First-principles data

Q: What does derived from HSE06, and from the study of self-trapping (r2SCAN, with the carrier's self-interaction removed), with any spin-orbit correction give for geikielite (MgTiO3) in R-3?
A: The calculated band gap (including any spin-orbit correction) minus the self-trapped electron level depth is 3.72 eV.